First-principles data

* rubidium potassium iridium chloride Rb2KIrCl6 in I4/m: PBEsol (remark: doubtful: the cell is unstable against strain in DFT) elastic constant C11 30.52 GPa, elastic constant C12 20.10 GPa, elastic constant C13 12.29 GPa, elastic constant C33 43.02 GPa, elastic constant C44 -18.00 GPa
* magnesium aluminum germanide MgAlGe in Pnma: r2SCAN D(EF) 0.24 per eV per atom
* Co16Ni13 intermetallic in I-43m: r2SCAN elastic stiffness constant C11 338 GPa, elastic stiffness constant C12 146 GPa, elastic stiffness constant C44 46.7 GPa
* Ba2MgSi2O7 in C2/c, Ba-site K: HSE06 (remark: further charges may be stable) ε(0/-) − Ev 0.65 eV, Ec − ε(0/-) 5.60 eV
* gallium aluminum antimonide Ga3AlSb4 in P-43m: r2SCAN+rVV10 and r2SCAN strongest IR peak position 220 1/cm, intensity of the strongest IR band 566 km/mol, total intensity of the IR-active modes 968 km/mol, maximum polar LO phonon wavenumber 324 1/cm
* barium yttrium copper oxide Ba2YCu4O8 in Cmmm: r2SCAN+DMFT at 600 K with a fixed double counting smaller of the magnetic-ion shares of the valence and conduction band edge states in DMFT, taken as 0 when no gap exists or a wide band sets it 0.00 %
* EuF3 in Pnma: r2SCAN heat of formation -4.0 eV per atom; vs measured: formation enthalpy = -1638 kJ/mol, or -4.2442 eV/atom
* rubidium bismuth protactinium oxide Rb2BiPaO6 in Fm-3m: r2SCAN with spin–orbit coupling VB split-off energy 0.018 eV, valence-band spin-splitting energy 0.00 meV, valence-band spin-splitting strength αv 0.00 eV Å, conduction-band spin splitting 0.00 meV, coefficient α of the linear-in-k spin splitting in the conduction band 0.00 eV Å
* VNi7Sb2As2 in I4/mmm: r2SCAN Fermi-level DOS projected onto V 3d orbitals (per eV per V atom) 1.10, Fermi-level DOS projected onto Ni 3d orbitals (per eV per Ni atom) 0.48, Fermi-level DOS projected onto Sb 5s orbitals (per eV per Sb atom) 0.080, Fermi-level DOS projected onto Sb 5p orbitals (per eV per Sb atom) 0.34, Fermi-level DOS projected onto As 4s orbitals (per eV per As atom) 0.021, Fermi-level DOS projected onto As 4p orbitals (per eV per As atom) 0.51
* Cu7Sn3 in C2/m: r2SCAN heat of formation 0.1 eV per atom
* silver platinum oxide AgPtO2 in P2/m: r2SCAN average on-site force constant of Ag 94 N/m, average on-site force constant of Pt 529 N/m, average on-site force constant of O 255 N/m
* SrLa2Pd4As4 in Pmmm: r2SCAN principal component of the electric field gradient at the strontium site 1.62 ×10²¹ V/m², EFG asymmetry parameter η at the Sr site 0.05, unsigned quadrupole coupling constant (QCC) of Sr 12.0 MHz, highest Sr NQR frequency 1.99 MHz, principal component of the electric field gradient at the lanthanum site 2.26 ×10²¹ V/m², EFG asymmetry parameter η at the La site 0.17
* lanthanum yttrium nickel silicide LaYNi2Si2 in P-3m1: r2SCAN spectral extent of optical hyperbolicity 0.00 eV, average interband ε₂ between 800 and 2500 nm 36
* Y2O2Te in Fddd: r2SCAN shifted to the HSE06 gap calculated absorption threshold measured from the band-gap energy 0.90 eV, direct-transition absorption onset at α = 10 × 10⁴ cm⁻¹ 4.00 eV, direct absorption coefficient at 589 nm 0.00 per μm, ideal solar cell efficiency η (thickness L = 0.5 μm, direct absorption) 1.7 %
* C9H13N5S2 in P-1: r2SCAN+rVV10 electron effective mass at 20° from the b axis 3.8 mₑ, electron effective mass at 33° from the normal to the bc plane 9.1 mₑ, me* (10° from c*) 28 mₑ
* Si(111)–Er3Si5 interface, with segregated Sn: r2SCAN interface energy per unit area 0.42 J/m²